First-principles data

Within r2SCAN meta-GGA, hexagonal C2GeSbSc4 [P-6m2] is found to have a G-modulus of 69.4 GPa, an E of 171 GPa, a Poisson's ratio of 0.23, a ρ of 4.77 g/cm^3, an incompressibility K of 108 GPa and a Ranganathan–Ostoja-Starzewski anisotropy index of 0.03. rhombohedral bismuth oxide Bi13O20 [R3] was studied in r2SCAN meta-GGA, where its G-modulus equals 33 GPa and its E equals 82 GPa.